Computed values

r2SCAN with HSE06 band edges predicts that a Dy dopant on a Sn site in Be₂SnGeAs₄ (I4̄) (at the allowed chemical potentials that minimize its formation energy) has a defect formation energy at the valence band maximum (q = 0) of 2.74 eV and a defect formation energy at the valence band maximum (q = -1) of 2.77 eV.
r2SCAN gives Ba7Ge3N2 (#65) a number of electrons in occupied 5p states per Ba atom of 6.0, a centroid of the occupied Ba 5p PDOS (EF = 0) of -13.56 eV, a number of electrons in occupied 4s states per Ge atom of 1.7, a centroid of the occupied Ge 4s PDOS (EF = 0) of -7.24 eV, a number of electrons in occupied 4p states per Ge atom of 3.6 and a centroid of the occupied Ge 4p PDOS (EF = 0) of -1.01 eV.
HSE06 gives Na2Li2MnO4 (#12) a computed min. direct gap of 3.18 eV.
r2SCAN predicts that Ir2CrGa (P4/mmm) has an average interband contribution to Im(ε) in the 800–2500 nm range of 42.
r2SCAN+U gives Na2SrVO(PO4)2 (#62) a hull distance of 0.0 meV atom⁻¹ and a density of 3.59 g/cm3.
r2SCAN gives Co2RuSn (Fm-3m) a formation energy of 0.13 eV atom⁻¹.
RPA@r2SCAN predicts that ZrRuFeSn (#216) has a formation energy of -0.45 eV atom⁻¹.
r2SCAN gives the (100) surface of NiAu2In (I4/mmm) (6.1 Å film) a workfunction of 4.78 eV.